1. A15 W(100) with a body-centered cubic Li(100) overlayer: r2SCAN+rVV10 work of separation (WoS) 2.57 J m⁻², shortest interatomic distance across the interface 2.61 Å, interfacial contact potential -2.14 eV
2. cubic BP(110) with a tetragonal PdS(101) overlayer: r2SCAN+rVV10 work of separation (WoS) 1.60 J m⁻², shortest interatomic distance across the interface 1.91 Å, interfacial dipole energy 0.09 eV
3. trigonal MgAl₂C₂(0001) with a hexagonal ZrB₂(101̄1) overlayer: r2SCAN+rVV10 (remark: this method failed a lab check: work of separation) work of separation (WoS) 1.91 J m⁻²
4. cubic AlP(100) with a cubic ScSe(100) overlayer: r2SCAN+rVV10 (remark: this method failed a lab check: work of separation) work of separation (WoS) 1.41 J m⁻²